First-principles data

## As2 Ba1 Zr1 in R3m, no. 160
r²SCAN+rVV10 results
E_above_hull: 57 meV atom⁻¹
cohesive energy: 4.87 eV per atom
N(E_F): 0.17 per eV per atom
γ_band: 1.56 mJ/(mol K²)
density ρ: 5.87 g/cm^3

## In3 Ni1 Ru2 Sc3 in P-62m, no. 189
r²SCAN results
E_above_hull: 62 meV atom⁻¹
cohesive energy: 4.52 eV per atom
N(E_F): 0.83 per eV per atom
γ_band: 17.64 mJ/(mol K²)
density ρ: 7.49 g/cm^3

## Mo1 Nb6 Ru5 in Immm, no. 71
r²SCAN results
E_above_hull: 47 meV atom⁻¹
cohesive energy: 6.56 eV per atom
N(E_F): 0.88 per eV per atom
γ_band: 25.0 mJ/(mol K²)
density ρ: 10.09 g/cm^3

## B1 C1 Fe6 in Pmc2_1, no. 26
r²SCAN results
E_above_hull: 97 meV atom⁻¹
cohesive energy: 5.22 eV per atom
N(E_F): 0.54 per eV per atom
γ_band: 10.08 mJ/(mol K²)
density ρ: 7.63 g/cm^3

## Ba1 Pu1 Rh1 S3 in Cmcm, no. 63
r²SCAN results
E_above_hull: 68 meV atom⁻¹
cohesive energy: 5.02 eV per atom
N(E_F): 0.26 per eV per atom
γ_band: 3.66 mJ/(mol K²)
density ρ: 6.97 g/cm^3
spin-orbit-corrected formation energy per atom: -1.758 eV per atom

## Au4 Cu5 in P-1, no. 2
r²SCAN results
E_above_hull: 40 meV atom⁻¹
cohesive energy: 3.70 eV per atom
N(E_F): 0.28 per eV per atom
γ_band: 6.03 mJ/(mol K²)
density ρ: 14.21 g/cm^3
spin-orbit-corrected formation energy per atom: -0.024 eV per atom

## Fe1 Mo1 Rh6 in P4/mmm, no. 123
r²SCAN results
E_above_hull: 10 meV atom⁻¹
cohesive energy: 5.56 eV per atom
N(E_F): 0.65 per eV per atom
γ_band: 12.24 mJ/(mol K²)
density ρ: 11.59 g/cm^3

## Al4 Cu1 La1 in Cmcm, no. 63
r²SCAN results
E_above_hull: 44 meV atom⁻¹
cohesive energy: 4.09 eV per atom
N(E_F): 0.28 per eV per atom
γ_band: 4.02 mJ/(mol K²)
density ρ: 4.59 g/cm^3

## Ba2 O13 Zr6 in C2/m, no. 12
r²SCAN results
E_above_hull: 128 meV atom⁻¹
cohesive energy: 7.04 eV per atom
N(E_F): 0.08 per eV per atom
γ_band: 3.8 mJ/(mol K²)
density ρ: 5.34 g/cm^3

## Ag4 Mg1 O8 Pd3 in C2/m, no. 12
r²SCAN results
E_above_hull: 0.0 meV atom⁻¹
cohesive energy: 3.74 eV per atom
N(E_F): 0.27 per eV per atom
γ_band: 10.2 mJ/(mol K²)
density ρ: 7.22 g/cm^3

## ZrRuPtIn in F-43m
r²SCAN results
E_above_hull: 74 meV atom⁻¹
cohesive energy: 5.68 eV per atom
N(E_F): 0.39 per eV per atom
γ_band: 3.68 mJ/(mol K²)
density ρ: 11.95 g/cm^3
spin-orbit-corrected formation energy per atom: -0.652 eV per atom

## Ga1 S1 Sc4 Se2 in P2/m, no. 10
r²SCAN results
E_above_hull: 50 meV atom⁻¹
cohesive energy: 4.98 eV per atom
N(E_F): 0.41 per eV per atom
γ_band: 7.68 mJ/(mol K²)
density ρ: 4.57 g/cm^3